Simulation summary

1. Fe$_{4}$Si [I4/m]: DFT-r2SCAN ε″ (interband, 3 eV) 13, ε″ (interband, 5 eV) 6.6
2. Ca$_{3}$Bi$_{2}$Sb [P6$_{3}$/mcm]: r2SCAN+rVV10 ε″ (interband, 3 eV) 4.4, ε″ (interband, 5 eV) 8.4
3. cubic antiperovskite manganese copper nitride: DFT-r2SCAN ε″ (interband, 0.5 eV) 16, ε″ (interband, 0.75 eV) 22, ε″ (interband, 1 eV) 18, ε″ (interband, 1.25 eV) 14, ε″ (interband, 1.5 eV) 13, ε″ (interband, 2 eV) 17
4. YScAg$_{4}$ [Cmmm]: DFT-r2SCAN ε″ (interband, 3 eV) 8.8, ε″ (interband, 5 eV) 6.2
5. Ag$_{8}$In$_{2}$Sn [C2/m]: DFT-r2SCAN ε″ (interband, 3 eV) 7.6, ε″ (interband, 5 eV) 3.7
6. MgAu$_{5}$ [C2/m]: DFT-r2SCAN ε″ (interband, 3 eV) 8.3, ε″ (interband, 5 eV) 4.5
7. Sc$_{6}$RuRh$_{5}$ [Cmmm]: DFT-r2SCAN ε″ (interband, 3 eV) 7.8, ε″ (interband, 5 eV) 14
8. Pt$_{7}$InAs$_{2}$ [I4/mmm]: DFT-r2SCAN ε″ (interband, 3 eV) 13, ε″ (interband, 5 eV) 8.0
9. ScNb$_{4}$S$_{8}$ [P6$_{3}$/mmc]: DFT-r2SCAN ε″ (interband, 0.5 eV) 3.3, ε″ (interband, 0.75 eV) 1.8, ε″ (interband, 1 eV) 1.9, ε″ (interband, 1.25 eV) 0.61, ε″ (interband, 1.5 eV) 3.1, ε″ (interband, 2 eV) 9.9
10. CsCl-type YbRu: DFT-r2SCAN ε″ (interband, 0.5 eV) 46, ε″ (interband, 0.75 eV) 46, ε″ (interband, 1 eV) 30, ε″ (interband, 1.25 eV) 9.7, ε″ (interband, 1.5 eV) 9.4, ε″ (interband, 2 eV) 12
11. InTi$_{3}$N$_{2}$ [P6$_{3}$/mmc]: DFT-r2SCAN ε″ (interband, 0.5 eV) 56, ε″ (interband, 0.75 eV) 47, ε″ (interband, 1 eV) 47, ε″ (interband, 1.25 eV) 41, ε″ (interband, 1.5 eV) 29, ε″ (interband, 2 eV) 23
12. BaCaAu4In2 [R-3m]: DFT-r2SCAN ε″ (interband, 0.5 eV) 69, ε″ (interband, 0.75 eV) 34, ε″ (interband, 1 eV) 22, ε″ (interband, 1.25 eV) 16, ε″ (interband, 1.5 eV) 17, ε″ (interband, 2 eV) 8.2
13. NbGa [Cmcm]: DFT-r2SCAN ε″ (interband, 0.5 eV) 57, ε″ (interband, 0.75 eV) 46, ε″ (interband, 1 eV) 36, ε″ (interband, 1.25 eV) 29, ε″ (interband, 1.5 eV) 25, ε″ (interband, 2 eV) 20
14. Mg$_{2}$Rh$_{5}$AlSi$_{2}$ [P4/mbm]: DFT-r2SCAN ε″ (interband, 0.5 eV) 38, ε″ (interband, 0.75 eV) 52, ε″ (interband, 1 eV) 40, ε″ (interband, 1.25 eV) 31, ε″ (interband, 1.5 eV) 21, ε″ (interband, 2 eV) 15
15. Ra$_{4}$Au$_{3}$ [C2/m]: DFT-r2SCAN ε″ (interband, 0.5 eV) 34, ε″ (interband, 0.75 eV) 28, ε″ (interband, 1 eV) 22, ε″ (interband, 1.25 eV) 19, ε″ (interband, 1.5 eV) 21, ε″ (interband, 2 eV) 9.0
16. CaGaN [P4/nmm]: DFT-r2SCAN ε″ (interband, 0.5 eV) 0.49, ε″ (interband, 0.75 eV) 9.2, ε″ (interband, 1 eV) 12, ε″ (interband, 1.25 eV) 12, ε″ (interband, 1.5 eV) 5.2, ε″ (interband, 2 eV) 3.9
17. Sc$_{5}$Mg$_{4}$Pt$_{4}$ [I4/m]: DFT-r2SCAN ε″ (interband, 0.5 eV) 76, ε″ (interband, 0.75 eV) 47, ε″ (interband, 1 eV) 39, ε″ (interband, 1.25 eV) 27, ε″ (interband, 1.5 eV) 20, ε″ (interband, 2 eV) 16
18. La$_{2}$Pd$_{6}$SiB [R$\bar{3}$m]: DFT-r2SCAN ε″ (interband, 0.5 eV) 44, ε″ (interband, 0.75 eV) 37, ε″ (interband, 1 eV) 36, ε″ (interband, 1.25 eV) 23, ε″ (interband, 1.5 eV) 19, ε″ (interband, 2 eV) 16
19. SrPt4B [P6/mmm]: DFT-r2SCAN ε″ (interband, 0.5 eV) 45, ε″ (interband, 0.75 eV) 38, ε″ (interband, 1 eV) 32, ε″ (interband, 1.25 eV) 37, ε″ (interband, 1.5 eV) 28, ε″ (interband, 2 eV) 21
20. MoZn$_{5}$Al$_{8}$ [I$\bar{4}$m2]: DFT-r2SCAN ε″ (interband, 3 eV) 24, ε″ (interband, 5 eV) 6.1
21. La$_{4}$Ga$_{2}$C [I4/mmm]: DFT-r2SCAN ε″ (interband, 0.5 eV) 22, ε″ (interband, 0.75 eV) 26, ε″ (interband, 1 eV) 29, ε″ (interband, 1.25 eV) 27, ε″ (interband, 1.5 eV) 30, ε″ (interband, 2 eV) 23
22. Eu2Ru2O7 [Fd-3m]: DFT-r2SCAN ε″ (interband, 0.5 eV) 7.8, ε″ (interband, 0.75 eV) 8.9, ε″ (interband, 1 eV) 5.5, ε″ (interband, 1.25 eV) 4.2, ε″ (interband, 1.5 eV) 3.9, ε″ (interband, 2 eV) 4.7
23. SrBiSb2 [P4/mmm]: r2SCAN+rVV10 ε″ (interband, 0.5 eV) 75, ε″ (interband, 0.75 eV) 58, ε″ (interband, 1 eV) 49, ε″ (interband, 1.25 eV) 39, ε″ (interband, 1.5 eV) 33, ε″ (interband, 2 eV) 14
24. BaRh4As2 [P42/mnm]: DFT-r2SCAN ε″ (interband, 0.5 eV) 44, ε″ (interband, 0.75 eV) 39, ε″ (interband, 1 eV) 37, ε″ (interband, 1.25 eV) 36, ε″ (interband, 1.5 eV) 36, ε″ (interband, 2 eV) 23